First-principles data

InNaRb2Br6 in No. 225 by r2SCAN+rVV10 -> M_tot 0.00 μB per formula unit
Sn2HfO6 in No. 162 by r2SCANh -> total magnetic moment per formula unit 0.00 μB
Ni3Mo2O11Te in No. 12 by r2SCAN+U -> total magnetic moment 0.00 μB/formula unit
corundum-type gallium oxide by r2SCAN+rVV10 -> M_tot 0.00 μB per formula unit
Al3CoRh2Ti3 in No. 189 by HSE06 -> magnetic moment per formula unit 0.40 μB
BiMn2O6P in No. 62 by r2SCAN+U -> total magnetic moment per formula unit 0.00 μB
Cs2IrF6 (cesium hexafluoroiridate(IV)) in No. 225 by PBEsol (remark: another spin order may be lower) -> magnetic moment 1.00 μB/formula unit
Au13Na5 in No. 160 by r²SCAN -> total magnetic moment per formula unit 0.00 μB